Simulation summary

Formula, Space group, Method, Mean Ta Bader volume [Å^3], Mean Ga Bader volume [Å^3]
Ga3Ta2, C2/m, DFT (r2SCAN), 16.8, 15.9